{"compound": "Hg3TeS2", "space_group": "Imm2", "system": "temperature: 300", "method": "DFT (r2SCAN)", "thermopower of the undoped material at 300 K agreed on by both scattering models [μV K⁻¹]": -21}